r2SCAN run on TiCr5 (C2/m) finished: d_min(Ti–first shell) = 2.492 Å, longest Ti–neighbour distance in the first coordination sphere = 2.851 Å